Simulation summary

We ran HSE06 hybrid DFT on VCl3 [No. 2] and found that its electronic permittivity is 3.62, its refractive index is 1.90, its birefringence is 0.224, its reflectance below the gap is 0.097 and its electronic polarisability is 10.3 Å³ per formula unit.
We ran HSE06 hybrid DFT on InY2Cl7 [No. 62] and found that its electronic permittivity is 3.39, its refractive index is 1.84, its birefringence is 0.061, its reflectance below the gap is 0.088 and its electronic polarisability is 28.5 Å³ per formula unit.
When La2C3N6 [No. 12] is calculated with HSE06 hybrid DFT, the electronic permittivity is 3.97, the refractive index is 1.99, the birefringence is 0.631, the reflectance below the gap is 0.110 and the electronic polarisability is 19.6 Å³ per formula unit.
When InScTe3 [No. 36] is calculated with r²SCAN and r²SCAN+rVV10, the electronic permittivity is 9.65, the ionic permittivity is 5.32, the refractive index is 3.11, the birefringence is 0.615, the reflectance below the gap is 0.263 and the electronic polarisability is 29.3 Å³ per formula unit.
When CsI3 [No. 62] is calculated with r²SCAN and r²SCAN+rVV10, the electronic permittivity is 4.27, the ionic permittivity is 2.89, the refractive index is 2.07, the birefringence is 0.550, the reflectance below the gap is 0.121 and the electronic polarisability is 23.1 Å³ per formula unit.
When Hf3O3N2 [Cmcm] is calculated with HSE06 hybrid DFT, the electronic permittivity is 4.67, the refractive index is 2.16, the birefringence is 0.183, the reflectance below the gap is 0.135 and the electronic polarisability is 14.7 Å³ per formula unit.
We ran r2SCAN meta-GGA on RbCO2N4 [No. 15] and found that its electronic permittivity is 3.02, its ionic permittivity is 3.50, its refractive index is 1.74, its birefringence is 0.634, its reflectance below the gap is 0.073 and its electronic polarisability is 10.9 Å³ per formula unit.
When Ti2Lu2O7 [No. 12] is calculated with HSE06 hybrid DFT, the electronic permittivity is 3.72, the refractive index is 1.93, the birefringence is 0.069, the reflectance below the gap is 0.100 and the electronic polarisability is 17.7 Å³ per formula unit.
When BeZnTe2 [No. 160] is calculated with HSE06 hybrid DFT, the electronic permittivity is 7.07, the refractive index is 2.66, the birefringence is 0.021, the reflectance below the gap is 0.206 and the electronic polarisability is 16.1 Å³ per formula unit.
We ran r²SCAN and r²SCAN+rVV10 on Sn2SrTe3 [No. 71] (remark: has imaginary modes) and found that its electronic permittivity is 19.5, its refractive index is 4.42, its birefringence is 1.257, its reflectance below the gap is 0.398, its electronic polarisability is 41.7 Å³ per formula unit and its highest polar longitudinal frequency is 164 cm-1.
When TmPb2SbO6 [No. 148] is calculated with r2SCAN meta-GGA, the electronic permittivity is 5.28, the refractive index is 2.30, the birefringence is 0.003, the reflectance below the gap is 0.155 and the electronic polarisability is 19.8 Å³ per formula unit.
When β-CuNa2P2O7 is calculated with HSE06 hybrid DFT, the electronic permittivity is 2.44, the refractive index is 1.56, the birefringence is 0.015, the reflectance below the gap is 0.048 and the electronic polarisability is 11.8 Å³ per formula unit.
When CdMgTe2 [No. 6] is calculated with HSE06 hybrid DFT, the electronic permittivity is 5.76, the refractive index is 2.40, the birefringence is 0.134, the reflectance below the gap is 0.170 and the electronic polarisability is 20.0 Å³ per formula unit.
When SrSi6N8 [No. 44] is calculated with r2SCAN meta-GGA, the electronic permittivity is 4.29, the lowest optical vibration is 84 cm⁻¹, the highest vibration at Γ, with the longitudinal shift is 1177 cm⁻¹ and the polar coupling factor 1/ε∞ − 1/ε0 is 0.1548.
We ran r2SCAN meta-GGA on AlNa3P2 [No. 72] and found that its electronic permittivity is 5.69, its ionic permittivity is 9.19, its refractive index is 2.38, its birefringence is 0.204, its reflectance below the gap is 0.167 and its electronic polarisability is 19.5 Å³ per formula unit.
We ran r²SCAN+U and HSE06 on Ba3MgW2O9 [C2] and found that its electronic permittivity is 5.73, its ionic permittivity is 16.4, its refractive index is 2.39, its birefringence is 0.165, its reflectance below the gap is 0.169 and its electronic polarisability is 29.6 Å³ per formula unit.
When Sr9Cu2Zn4O14 [C2/m] is calculated with HSE06 hybrid DFT, the electronic permittivity is 3.60, the refractive index is 1.90, the birefringence is 0.040, the reflectance below the gap is 0.096 and the electronic polarisability is 49.5 Å³ per formula unit.
We ran HSE06, on the structure from r²SCAN on YGd3O6 [No. 206] and found that its electronic permittivity is 3.68.
When MoBaO4 [No. 62] is calculated with HSE06 hybrid DFT, the electronic permittivity is 3.16, the refractive index is 1.78, the birefringence is 0.013, the reflectance below the gap is 0.078 and the electronic polarisability is 10.2 Å³ per formula unit.
We ran HSE06 hybrid DFT on ScZn2SbO6 [No. 146] and found that its electronic permittivity is 3.96, its refractive index is 1.99, its birefringence is 0.030, its reflectance below the gap is 0.109 and its electronic polarisability is 13.1 Å³ per formula unit.
When VBiBa2O6 [No. 36] is calculated with HSE06 hybrid DFT, the electronic permittivity is 3.46, the refractive index is 1.86, the birefringence is 0.162, the reflectance below the gap is 0.090 and the electronic polarisability is 20.3 Å³ per formula unit.
We ran r²SCAN+U and HSE06 on Fe2O3H3Cl [No. 12] (remark: has imaginary modes) and found that its electronic permittivity is 2.99, its refractive index is 1.73, its birefringence is 0.037, its reflectance below the gap is 0.071, its electronic polarisability is 9.79 Å³ per formula unit and its highest polar longitudinal frequency is 3741 cm-1.
We ran HSE06 hybrid DFT on MnGeOTe [P21/m] and found that its electronic permittivity is 9.39, its refractive index is 3.06, its birefringence is 0.414, its reflectance below the gap is 0.258 and its electronic polarisability is 13.5 Å³ per formula unit.
When TaGaPtO6 [No. 102] is calculated with r2SCAN meta-GGA, the electronic permittivity is 6.05, the ionic permittivity is 11.7, the refractive index is 2.46, the birefringence is 0.183, the reflectance below the gap is 0.178 and the electronic polarisability is 14.7 Å³ per formula unit.
We ran r²SCAN and HSE06 on VCr2Se4 [No. 12] and found that its electronic permittivity is 10.1, its ionic permittivity is 2.40, its refractive index is 3.18, its birefringence is 0.243, its reflectance below the gap is 0.272 and its electronic polarisability is 24.7 Å³ per formula unit.
When Ni7Sr9O21 [No. 167] is calculated with r²SCAN+U and HSE06, the electronic permittivity is 4.72, the ionic permittivity is 11.6, the refractive index is 2.17, the birefringence is 0.358, the reflectance below the gap is 0.137 and the electronic polarisability is 61.3 Å³ per formula unit.
When Au2BaGeSeS3 [No. 1] is calculated with r²SCAN and r²SCAN+rVV10, the electronic permittivity is 6.52, the ionic permittivity is 5.48, the refractive index is 2.55, the birefringence is 0.281, the reflectance below the gap is 0.191 and the electronic polarisability is 31.4 Å³ per formula unit.
When Hf4Rb4Ge3O16 [No. 7] is calculated with r²SCANh, the electronic permittivity is 2.52, the lowest optical vibration at Γ is 24 cm⁻¹ and the highest vibration at Γ, with the longitudinal shift is 858 cm⁻¹.
Experiment gives Si (diamond, Fd-3m) an electronic permittivity of 11.6 (300 K) and a refractive index of 3.4 (300 K). When type-II clathrate Si is calculated with r2SCAN meta-GGA, the electronic permittivity is 9.28, the ionic permittivity is 0.01, the refractive index is 3.05, the birefringence is 0.000, the reflectance below the gap is 0.256 and the electronic polarisability is 4.08 Å³ per formula unit.
When NbLiO3 (R3c) is measured, the electronic permittivity is 4.5 (single crystal, at 1060 nm, square of refractive index at 1.06 um), the refractive index is 2.2 (at 1550 nm) and the size of the birefringence is 0.09 (single crystal, at 589 nm). We ran r2SCAN meta-GGA on trigonal NbLiO3 and found that its electronic permittivity is 4.90, its ionic permittivity is 29.5, its refractive index is 2.21, its birefringence is 0.057, its reflectance below the gap is 0.143 and its electronic polarisability is 7.14 Å³ per formula unit.
When Ti2NiO5 [No. 63] is calculated with HSE06, on the structure from r²SCAN+U, the electronic permittivity is 4.81.
When MgCdSeS [P3m1] is calculated with HSE06 hybrid DFT, the electronic permittivity is 4.66, the refractive index is 2.16, the birefringence is 0.025, the reflectance below the gap is 0.135 and the electronic polarisability is 13.4 Å³ per formula unit.